Na2SiO3 (Cmc2_1) | a calculation of effective masses (r2SCAN on HSE06's structure, without spin-orbit coupling) | mean hole effective mass mh* 4.46 mₑ | electron effective mass for density of states calculations 0.48 mₑ | minimum directional electron effective mass 0.47 mₑ | heaviest principal electron mass 0.49 mₑ | energy separation to the next conduction band at the CBM 4.15 eV | m*_DOS,h 8.53 mₑ
ThPtAuGe2 (I4mm) | r2SCAN+rVV10 | calculated bandgap 0.00 eV
ScAlO3 (R32), on the lattice of InAlO3 | DFT (PBEsol) | harmonic average of the effective mass of holes over crystal directions 1.118 mₑ
NiAuIn2 (P-3m1) | DFT (r2SCAN) | volume per atom 19.7 Å3/atom
ordered Sn0.25Si0.75 (P3m1), -0.8% uniaxial strain along [11-20] | DFT (LDA) | E_strain 0.495 meV per atom | σ (uniaxial, tension positive) -0.947 GPa
Ti2RuAl (P4/mmm) | SevenNet-l3i5 (machine-learned potential) | volume per atom 15.2 Å3/atom
ordered Cd0.5Zn0.5Te (P-4m2) | DFT (PBEsol) | elastic constant C13 38.87 GPa | elastic constant C33 62.60 GPa | elastic constant C44 24.38 GPa | νH 0.328 | longitudinal acoustic velocity (polycrystalline average) 3.483 km s⁻¹ | transverse acoustic velocity vT in polycrystalline form 1.762 km s⁻¹
monoclinic GaTe (C2/m), (20-1) surface | r2SCAN+rVV10 | surface ionization potential (semilocal DFT) 4.74 eV | surface semilocal EA 3.58 eV [experiment: GaTe (C2/m): surface ionisation energy = 4.95 eV]